DFT results

At the r2SCAN meta-GGA level, Pb3Cd3SSe5 in P3m1 shows a unit cell volume (Z = 1) of 396.0 Å³. At the r2SCAN+U level, LiCoBr2F in C2/m shows a conventional cell volume of 2923 Å³ and a number of formula units Z of 30.